formula	space group	functional	result
K3CsSe2S4	Cm, No. 8	PET-OMAD-S+D3(BJ) (machine-learned potential)	volume of the unit cell 525.4 Å³; number of formula units Z 2
Pb3CdSSe3	P4mm	HSE06	volume of the unit cell (Z = 1) 217.7 Å³
Au4In7Bi intermetallic	P-43m, No. 215	r2SCAN	volume of the unit cell 293.5 Å³; number of atoms in the cell 12
lanthanum gold zinc arsenide (LaAuZnAs2)	P3m1, No. 156	HSE06	volume of the unit cell 113.5 Å³; number of atoms in the cell 5; volume per atom 22.69 Å³
Mo8Cu4Gd4K7O40	P1, No. 1	r2SCAN	volume of the unit cell 980.3 Å³; number of atoms in the cell 63; volume per atom 15.56 Å³
Pt3RhCu2Al6 intermetallic	I4mm, No. 107	PET-OMat-S (machine-learned potential)	volume of the unit cell 338.1 Å³; number of formula units Z 2
lithium thallium silver fluoride (Li7TlAg32F40)	P1, No. 1	r2SCAN	volume of the unit cell (Z = 1) 1054 Å³
Cu4Ag2AsPS8	Pm, No. 6	LDA	volume of the unit cell (Z = 1) 290.6 Å³
GeC3Si6	Cm, No. 8	PBEsol	volume of the unit cell 283.1 Å³; number of formula units Z 2
FePtNi2 intermetallic	Pmm2, No. 25	PBEsol	volume of the unit cell 95.49 Å³; number of atoms in the cell 8; volume per atom 11.94 Å³
xenon	Im-3m, No. 229	HSE06+D3	volume of the unit cell 146.1 Å³; number of atoms in the cell 2; volume per atom 73.03 Å³
magnesium monosulfide	P6_3/mmc, No. 194	r2SCAN	volume of the unit cell 84.44 Å³; number of formula units Z 2